DFT results

DFT (PBEsol) run on O2 Pu2 Se1 (space group P-3m1) finished: lowest zone-centre optic mode frequency (negative when imaginary) = 80.61 1/cm